With DFT (PBEsol), we obtain for HfTiNS (space group R3m) a unit cell volume (hexagonal axes) of 155.0 Å³ and a number of formula units Z of 3.